Simulation summary

1. hexagonal TlNb₈P₄Se₈ (P6̄m2): r2SCAN+rVV10 cell volume V (21 atoms) 469.1 Å³
2. orthorhombic Ga₃AlPBi₃ (Amm2): PET-OMat-S (machine-learned potential) cell volume V (16 atoms) 484.8 Å³
3. La3CoIn3Sn2 (P-62m): DFT-r2SCAN cell volume V 240.5 Å³, number of atoms in the cell 9, volume per atom 26.72 Å³
4. rhombohedral AgF₂H (R3̄m): DFT-PBEsol cell volume V (hexagonal axes, Z = 3) 165.8 Å³
5. orthorhombic BaCaMg₄P₄ (Cmmm): DFT-PBEsol cell volume V 443.0 Å³, number of atoms in the cell 20, volume per atom 22.15 Å³
6. anti-rutile Ti₂N: DFT (LDA) cell volume V 70.60 Å³, number of atoms in the cell 6, volume per atom 11.77 Å³
7. trigonal Hf₉Fe₂Ni₆ (P3̄1m): DFT-r2SCAN cell volume V 279.0 Å³, number of formula units Z 1, volume per atom 16.41 Å³
8. monoclinic Zr₃Ga₃Al (C2/m): DFT-PBEsol cell volume V (Z = 4) 508.7 Å³, volume per atom 18.17 Å³
9. orthorhombic In₂TiO₅ (Pnma): DFT-r2SCAN cell volume V (Z = 4) 380.8 Å³, volume per atom 11.90 Å³
10. cubic ThRhAs (F4̄3m): DFT-r2SCAN cell volume V 274.1 Å³, number of formula units Z 4
11. scheelite HfGeO₄: revPBE cell volume V (24 atoms) 260.2 Å³
12. tetragonal SiC (P4̄m2): N12 cell volume V (8 atoms) 79.83 Å³
13. hexagonal MgTa₃B₈ (P6/mmm): r2SCAN+SOC cell volume V 110.8 Å³, number of atoms in the cell 12
14. orthorhombic PbZn₃SSe₃ (Pmm2): DFT-r2SCAN cell volume V (8 atoms) 201.6 Å³
15. tetragonal HgAl₂GeAs₄ (I4̄2m): r2SCAN+rVV10 cell volume V (Z = 2) 379.4 Å³
16. orthorhombic Sr₂CuF₆ (Cmce): DFT-r2SCAN cell volume V (Z = 4) 536.4 Å³
17. tetragonal Ru₃Zn (P4/mmm): SCAN+rVV10 cell volume V 53.34 Å³, number of atoms in the cell 4
18. trigonal KNaCu₂Se₂ (P3̄m1): PET-OMAD-S+D3(BJ) (machine-learned potential) cell volume V (6 atoms) 119.6 Å³, volume per atom 19.94 Å³
19. Ta4MnS8 (P63/mmc): CHGNet 0.3.0 (machine-learned potential) cell volume V 493.9 Å³, number of formula units Z 2, volume per atom 19.00 Å³
20. La2TaNb3Rh4 (C222): HSEsol+SOC cell volume V 407.4 Å³, number of atoms in the cell 20
21. 2H-AlN: PET-OMat-S+D3(BJ) (machine-learned potential) cell volume V 41.61 Å³, number of formula units Z 2, volume per atom 10.40 Å³
22. orthorhombic YSc₅Rh₃Pd₃ (Imm2): DFT-PBEsol cell volume V 416.3 Å³, number of atoms in the cell 24
23. tetragonal Ba₂CaAl (P4mm): vdW-DF-C09 cell volume V (4 atoms) 152.8 Å³, volume per atom 38.21 Å³
24. hcp Ru (P6₃/mmc): DFT-r2SCAN cell volume V (2 atoms) 27.12 Å³